Calculated properties

According to r2SCAN+U, CaCr2O4 (space group Fd-3m) has a unit-cell volume of 656.9 Å³ and a number of formula units Z of 8.
At the r²SCAN level, Hg2Cd3SeTe4 (space group R3m) shows a unit cell volume (hexagonal axes) of 1021 Å³ and a number of formula units Z of 3.
At the r²SCAN level, WSn2O5 (space group C2/m) shows a cell volume V of 535.0 Å³, a number of formula units Z of 4 and a volume per atom of 16.72 Å³.
At the GGA-PBEsol level, Fe3Si2 (space group R-3m) shows a volume of the conventional unit cell (hexagonal axes, 30 atoms) of 362.9 Å³.
At the PET-MAD-S 1.6 (machine-learned potential) level, Mo2N (space group P63/mmc) shows a cell volume of 71.23 Å³ and a number of atoms in the cell of 6.
At the MACE-MPA-0 (machine-learned potential) level, Bi3Zr5P (space group P63/mcm) shows a unit cell volume (18 atoms) of 397.3 Å³ and a volume per atom of 22.07 Å³.
At the PET-MAD-S 1.6 (machine-learned potential) level, Ga3Al5As8 (space group P3m1) shows a unit cell volume of 366.5 Å³, a number of formula units Z of 1 and a volume per atom of 22.91 Å³.
According to r2SCAN+D4, Bi2AuIrY2 (space group P-4m2) has a unit cell volume of 151.7 Å³ and a number of formula units Z of 1.